## rhombohedral Ag4As2Ca (R-3m, no. 166)
GGA-PBEsol results
volume: 19 A^3/atom

## tetragonal BaNa2S4Sn (I-42m, no. 121)
r2SCAN+rVV10 results
volume: 26 A^3/atom

## rhombohedral Ba2Ni3Pt (R-3m, no. 166)
HSE results
volume: 19 A^3/atom

## orthorhombic As4MgZr3 (Cmmm, no. 65)
r²SCAN results
volume: 20 A^3/atom

## hexagonal AlTiZn (P63/mmc, no. 194)
r²SCAN results
volume: 15 A^3/atom

## tetragonal BNNiSm (P4/nmm, no. 129)
r²SCAN results
volume: 12 A^3/atom

## tetragonal Mn5Te4 (I4/m, no. 87), treated as non-magnetic
GGA-PBEsol results
volume: 17 A^3/atom

## rhombohedral Cd4HgSTe4 (R3m, no. 160)
PET-OMAD-S (machine-learned potential) results
volume: 32 A^3/atom

## MgxMn1−xSe (x = 0.25) (F-43m, no. 216), random-alloy phase
r2SCAN+rVV10 results
volume: 25 A^3/atom

## hexagonal GeNi6Si2 (P-6, no. 174)
SevenNet-l3i5 (machine-learned potential) results
remark: doubtful: it relaxed to a cell whose proportions differ from the given one's by over 8%
volume: 12 A^3/atom

## NaCa3Ta2O9 (P-3m1)
HSE results
volume: 13 A^3/atom

## orthorhombic As9Ba7Ga4 (Pmmn, no. 59)
r2SCAN+rVV10 results
volume: 29 A^3/atom

## rhombohedral CaCu6Ga12 (R-3m, no. 166)
r²SCAN results
volume: 16 A^3/atom

## La13Al2 (P-1)
r²SCAN results
volume: 34 A^3/atom

## Pd3Bi2Se2 (C2/m), -0.75% uniaxial strain along [001]
PET-MAD-S 1.6 (machine-learned potential) results
volume: 22 A^3/atom

## rhombohedral Al4InP5 (R3m, no. 160)
PET-OMAD-S (machine-learned potential) results
volume: 21 A^3/atom